DFT results

When Br2F2K2Ni [C2/m, #12] is calculated with HSE06, the volume of the unit cell (Z = 2) is 320.7 Å³.

We ran MACE-MPA-0 (machine-learned potential) on Au4Ga2In [R-3m, #166] and found that its cell volume (hexagonal axes) is 448.1 Å³ and its number of atoms in the cell is 21.

We ran r2SCAN+rVV10 on Mg4TeSe3 [I-42m] and found that its cell volume V is 443.5 Å³, its number of formula units Z is 2 and its volume per atom is 27.72 Å³.

We ran r²SCAN on AgO4S [C2/c, #15] and found that its volume of the unit cell is 334.8 Å³ and its number of formula units Z is 4.

We ran r²SCAN on Cs3RbPb2Si2 [I-4c2] and found that its conventional cell volume (64 atoms) is 2743 Å³ and its volume per atom is 42.86 Å³.

When AlIn4N3Sb2 [Imm2, #44] is calculated with HSE06, the unit-cell volume is 418.5 Å³ and the number of atoms in the cell is 20.

When Hf4Ru5In [P4/mmm] is calculated with PBEsol, the conventional cell volume (10 atoms) is 164.7 Å³.

When CuF2NbO2 [Cmcm, #63] is calculated with r²SCAN, the cell volume is 305.0 Å³ and the number of atoms in the cell is 24.

When AuPd [R-3m, #166] is calculated with AM05, the cell volume V (hexagonal axes) is 94.70 Å³ and the number of atoms in the cell is 6.

When Y3Cu4As4 [Immm] is calculated with r²SCAN, the cell volume V (22 atoms) is 404.0 Å³.

We ran PBEsol on Si2Sr3Zn4 [C2/m, #12] and found that its volume of the conventional unit cell (Z = 2) is 421.6 Å³.

When Pt2Pd2Ni5 [C2/m] is calculated with EAM (force field), the unit cell volume (18 atoms) is 225.3 Å³ and the volume per atom is 12.52 Å³.

We ran r²SCAN on CSc6Y2 [Fm-3m, #225] and found that its volume of the unit cell (Z = 4) is 878.0 Å³.

When Ti2TaC [P63/mmc] is calculated with HSE06, the unit cell volume is 113.4 Å³ and the number of atoms in the cell is 8.

We ran HISS on Ge2SiSn3 [I-4m2, #119] and found that its cell volume V (Z = 2) is 331.4 Å³.

When IrPtGe2 [P21/m] is calculated with PBEsol, the unit-cell volume is 126.1 Å³ and the number of atoms in the cell is 8.

When CdGeS3 [I-42d] is calculated with r²SCAN, the volume of the unit cell is 989.2 Å³ and the number of atoms in the cell is 40.

When AlI8InY2 [P-1, #2] is calculated with rVV10, the volume of the unit cell is 499.5 Å³ and the number of atoms in the cell is 12.

We ran WC on MgNi2Sb [Fm-3m, #225] and found that its volume of the conventional unit cell is 230.7 Å³, its number of formula units Z is 4 and its volume per atom is 14.42 Å³.

When SiGe5N8 [Cc] is calculated with PBEsol, the unit-cell volume is 677.2 Å³ and the number of formula units Z is 4.

When Ga3AlP2As2 [R3m] is calculated with PBEsol, the volume of the unit cell (hexagonal axes) is 514.0 Å³ and the number of atoms in the cell is 24.

We ran AM05 on IrZr2 [I4/mcm, #140] and found that its cell volume (12 atoms) is 235.5 Å³ and its volume per atom is 19.63 Å³.

When B2MoV [I4_1md, #109] is calculated with SevenNet-0 (machine-learned potential), the unit-cell volume (Z = 4) is 156.7 Å³.

When MnP-type PdGe [Pnma] is calculated with r²SCAN, the unit-cell volume is 129.1 Å³ and the number of formula units Z is 4.